Computed values

At the PET-MAD-S 1.6 (machine-learned potential) level, the Mo-Pt compound MoPt4 [I4/m] shows a unit cell volume of 152.2 Å³ and a number of atoms in the cell of 10. According to PBEsol, InGaAl4N6 (indium gallium aluminum nitride) [Cm] has a unit cell volume of 272.6 Å³ and a number of atoms in the cell of 24. According to HSE06, the Nb-V-W compound NbVW2 [F-43m] has a volume of the conventional unit cell of 248.6 Å³, a number of atoms in the cell of 16 and a volume per atom of 15.54 Å³. According to PBEsol, Cd3Se3Te2Zn2 [Cm] has a volume of the unit cell (20 atoms) of 555.7 Å³ and a volume per atom of 27.78 Å³. At the r2SCAN level, YAgS2 (yttrium silver sulfide) [I41md] shows a volume of the conventional unit cell (16 atoms) of 351.8 Å³. At the PET-OMAD-S (machine-learned potential) level, the Y-Pd-Au compound YPd3Au4 [Immm] shows a volume of the conventional unit cell of 268.9 Å³ and a number of formula units Z of 2. At the HSE06 level, Lu2ScSn3O6 (lutetium scandium tin oxide) [C2/m] shows a cell volume V of 384.5 Å³, a number of atoms in the cell of 24 and a volume per atom of 16.02 Å³. According to PBEsol, B3C3Mo4Sc4 [P-1] has a volume of the conventional unit cell of 184.5 Å³ and a number of formula units Z of 1. According to PET-MAD-S 1.6 (machine-learned potential), CsAlH4 [Cmc21] has a unit-cell volume (Z = 4) of 394.4 Å³. At the PBEsol level, GeN2OSi [P21] shows a unit cell volume of 130.0 Å³ and a number of atoms in the cell of 10. At the PBEsol level, Sc2SbAs [P4/mmm] shows a unit cell volume of 89.09 Å³ and a number of formula units Z of 1. According to vdW-DF-C09, PbSi3Sn4 [Cm] has a unit-cell volume (Z = 2) of 482.7 Å³ and a volume per atom of 30.17 Å³. At the PET-OMat-S (machine-learned potential) level, ordered Cd0.8Mg0.2S [R3m] shows a unit cell volume (hexagonal axes, 30 atoms) of 766.0 Å³. According to PBEsol, MgYAg2 [P4/mmm] has a volume of the conventional unit cell of 82.00 Å³ and a number of formula units Z of 1. According to PBEsol, Ni3Sn-type lanthanum trialuminide has a volume of the unit cell of 173.4 Å³, a number of formula units Z of 2 and a volume per atom of 21.68 Å³. At the r2SCAN level, AlN [F-43m] shows a unit-cell volume (Z = 4) of 83.29 Å³. At the HSE06+D3(BJ) level, Sb2Se4Te [C2/m] shows a volume of the conventional unit cell (Z = 2) of 406.2 Å³. At the PBE level, InGaO3 [R3c] shows a cell volume V (hexagonal axes, 30 atoms) of 344.1 Å³. At the HISS level, Sr2Pb4TeSe5 [C2/m] shows a volume of the unit cell of 735.4 Å³ and a number of formula units Z of 2. According to HSE06, the Hf-Ni-Cu-Al compound HfNiCuAl [P-3m1] has a unit cell volume (8 atoms) of 118.1 Å³. At the r2SCAN+U level, cesium hexafluoronickelate(IV) [Fm-3m] shows a unit-cell volume of 703.4 Å³ and a number of formula units Z of 4. According to r2SCAN, Dy2MgZrO6 (dysprosium magnesium zirconium oxide) [P21/c] has a volume of the conventional unit cell of 243.0 Å³, a number of atoms in the cell of 20 and a volume per atom of 12.15 Å³. At the HSE06 level, HgCdHf2O6 [R3] shows a unit-cell volume (hexagonal axes) of 403.5 Å³ and a number of formula units Z of 3. According to r2SCAN, Ti3MoIr [Cmcm] has a unit cell volume of 309.0 Å³ and a number of atoms in the cell of 20. At the r2SCAN level, La3N2S [C2/m] shows a volume of the conventional unit cell (12 atoms) of 249.0 Å³. According to PBEsol, Mg2ZnCdO4 (magnesium zinc cadmium oxide) [C2/m] has a cell volume of 166.6 Å³ and a number of atoms in the cell of 16. According to r2SCAN, Ni3Ge4 (nickel germanide) [C2/m] has a unit cell volume of 196.6 Å³ and a number of atoms in the cell of 14. At the HSE06 level, AlC2NaO6 [R-3] shows a volume of the unit cell (hexagonal axes) of 295.8 Å³ and a number of formula units Z of 3. At the r2SCAN level, ordered Mg0.75Zn0.25O [I-43m] shows a cell volume of 601.6 Å³ and a number of atoms in the cell of 64. At the r2SCAN level, Li3SmSb2 [P-3m1] shows a cell volume (6 atoms) of 131.9 Å³ and a volume per atom of 21.98 Å³. According to r2SCAN, CoGeS3 [I41/amd] has a volume of the unit cell (80 atoms) of 1770 Å³. At the PBEsol level, Ru4IrRhSi2 [P-4m2] shows a unit cell volume (Z = 1) of 107.6 Å³.